orthorhombic AlPO4 (Cmcm, No. 63) | DFT-PBEsol | unit-cell volume (Z = 4) 233.8 Å³
monoclinic KAgVBr6 (C2, No. 5) | r2SCAN+U+rVV10 | cell volume (18 atoms) 562.0 Å³ | volume per atom 31.22 Å³
MgSnO3 (Cmcm) | rigid-ion Morse (force field) | unit-cell volume 219.8 Å³ | number of atoms in the cell 20
tetragonal ordered Cs0.5Na0.5MgP (P4mm, No. 99) | r2SCAN+rVV10 | volume of the unit cell 160.3 Å³ | number of atoms in the cell 6 | volume per atom 26.72 Å³
Y4AsP2Sb (Cmmm) | DFT-PBEsol | volume of the unit cell (16 atoms) 385.2 Å³ | volume per atom 24.07 Å³
inverse perovskite Ti3InC | DFT-PBEsol | volume of the conventional unit cell 73.99 Å³ | number of formula units Z 1
L10 TiRh | DFT (r2SCAN) | unit cell volume (2 atoms) 29.44 Å³
tetragonal TaAu4 (I4/m, No. 87) | DFT (r2SCAN) | volume of the conventional unit cell 172.9 Å³ | number of formula units Z 2 | volume per atom 17.29 Å³
monoclinic Cd2Ge3 (C2/m, No. 12) | optB86b-vdW | volume of the unit cell 212.2 Å³ | number of atoms in the cell 10
triclinic AsTeS2 (P1, No. 1) | rVV10 | cell volume 228.0 Å³ | number of atoms in the cell 8
orthorhombic RbMnFeF6 (Imma, No. 74) | r2SCAN+U | volume of the conventional unit cell (Z = 4) 584.6 Å³ | volume per atom 16.24 Å³
monoclinic PaVO5 (C2/c, No. 15) | DFT (r2SCAN) | conventional cell volume (28 atoms) 477.4 Å³ | volume per atom 17.05 Å³